Computed values

Compound	Space group	Theory	Intraband plasma frequency [eV]	Square root of the mean-square Fermi velocity [×10⁵ m/s]	Product of electrical resistivity ρ and carrier mean free path λ [×10⁻¹⁶ Ω m²]	Lowest plasma frequency ωp [eV]	Maximum plasma frequency [eV]	Product of bulk resistivity and mean free path (ρ0λ) along the optimal axis [×10⁻¹⁶ Ω m²]
AgCu3Sr4	Pmm2	r²SCAN	4.00	5.53	18.8	2.99	4.73	14.3
Mn3Pt4Au	Pmmm	r²SCAN	4.38	6.86	18.8	3.88	5.04	14.8
Al6PtY	P4/mmm	r²SCAN	4.28	8.31	23.7	4.21	4.31	22.4
Ag2PtMg3	P4/mmm	r²SCAN	7.42	11.1	10.2	6.75	7.73	9.27
ZrMg4Sc5	P4/mmm	r²SCAN	2.18	2.09	25.2	1.49	2.45	20.0
Ga4Rh5Fe	P4/mmm	r²SCAN	3.45	4.47	20.7	1.88	4.01	15.3
AuPtNi2	P4/mmm	r²SCAN	6.05	4.50	8.01	5.65	6.24	7.02
In5Pd4Ir	P4/mmm	r²SCAN	6.32	9.15	11.8	6.28	6.40	11.3